DFT results

Within r²SCAN, SnIn3Au8 (Cm) is found to have a ħω_p of 4.42 eV, an RMS Fermi velocity of 6.83 ×10⁵ m/s, a bulk resistivity × electron mean free path of 18.4 ×10⁻¹⁶ Ω m², a lowest free-carrier plasma energy of 4.25 eV, a maximum plasma energy ħω_p of 4.51 eV and an electrical resistivity times electron mean free path (ρ·λ) for transport along the best axis of 17.9 ×10⁻¹⁶ Ω m².